crystal & symmetry & method & ε$_{s}$ \\
\hline
magnesium lutetium tantalum oxide (Mg$_{2}$LuTaO$_{6}$) & R3, #146 & DFT-PBEsol & 16 \\
Sn$_{3}$W(PO$_{4}$)$_{6}$ & R3, #146 & DFT-r2SCAN & 8 \\